Task: estimate the r2SCAN + SOC result for electrons in Na2(NH3)2B12H12 (P-3m1).
Answer: Seebeck coefficient at 300 K (doping 1e+18 per cm³) -401 μV/K, Seebeck coefficient at 300 K (doping 1e+19 per cm³) -211 μV/K and Seebeck coefficient at 300 K (doping 1e+20 per cm³) -67 μV/K